{"formula": "Al2CO", "sg": "R-3m, #166", "case": "holes", "xc": "r2SCAN + SOC", "remark": "The undoped crystal's own electrons and holes change the coefficient by 10 μV/K or more up to 10¹⁸ per cm³ at 900 K, and the second set's often at heavier doping and lower temperature too. Those values hang on the gap, and on giving electrons and holes the same relaxation time. r2SCAN usually makes a gap too narrow. HSE06 gives these bands a gap of 1.76 eV", "largest ratio of power factor to scattering time at 300 K [×10¹⁰ W/(m K² s)]": 13, "largest ratio of power factor to scattering time at 600 K [×10¹⁰ W/(m K² s)]": 26, "largest ratio of power factor to scattering time at 900 K [×10¹⁰ W/(m K² s)]": 39}
{"formula": "Au3Ba2Sn", "sg": "Imm2, #44", "case": "Mössbauer signal from 119Sn nuclei", "xc": "r2SCAN", "chemical isomer shift of tin relative to SnO2 or CaSnO3 [mm/s]": 1.98, "nuclear quadrupole splitting of Sn [mm/s]": 0.55, "Vzz(Sn) [×10²¹ V/m²]": -6.37, "asymmetry parameter of the electric field gradient at Sn": 0.52}